Simulation summary

Q: What does PBEsol+DMFT give for InSnCrCl₆ in P3, trigonal ([11̄00], [112̄0] shear strain component = +1.5%)?
A: The largest lasting magnetic moment of any d shell in the paramagnetic regime is 3.035 μ_B and the maximum short-time (τ = 0) d-shell moment is 3.193 μ_B.

Task: estimate the PBEsol+DMFT result for Ti₄ZrC₄ in I4/m, tetragonal.
Answer: largest lasting magnetic moment of any d shell in the paramagnetic regime 0.042 μ_B, maximum short-time (τ = 0) d-shell moment 1.508 μ_B and effective mass enhancement 1.068

Q: What does PBEsol+DMFT give for Fe₅Al₆ in Immm, orthorhombic (+1% biaxial strain parallel to (010))?
A: The largest lasting magnetic moment of any d shell in the paramagnetic regime is 1.587 μ_B, the maximum short-time (τ = 0) d-shell moment is 2.111 μ_B and the effective mass enhancement is 2.636.

Q: What does PBEsol+DMFT give for YCo₂Mg₃ in P6/mmm, hexagonal?
A: The largest lasting magnetic moment of any d shell in the paramagnetic regime is 0.652 μ_B, the maximum short-time (τ = 0) d-shell moment is 1.427 μ_B and the effective mass enhancement is 2.390.